Computed values

RbCu2TaTe4 (Ama2) was studied in HSE06+SOC, where its undoped Seebeck coefficient at 900 K in the density-of-states scattering model equals 776 μV/K.

Within r2SCAN+rVV10, LaBiO3 (R3c) is found to have an aa component of the lattice thermal conductivity tensor at 300 K (BTE with r2SCAN force constants) of 2.81 W m⁻¹ K⁻¹, a κph(300 K) parallel to b from the Peierls–Boltzmann equation at the r²SCAN level of 2.81 W m⁻¹ K⁻¹, a lattice thermal conductivity κL in the c direction at 300 K from the phonon BTE with the r2SCAN functional of 2.60 W m⁻¹ K⁻¹, a r2SCAN BTE mean free path Λ50 at 50% thermal conductivity accumulation at 300 K of 14.6 nm, a κL (avg., isotopically pure, 300 K, r2SCAN-BTE) of 2.74 W m⁻¹ K⁻¹ and a four-phonon scattering fraction for heat-carrying modes at 300 K from the Boltzmann transport equation with r2SCAN of 8.9 %.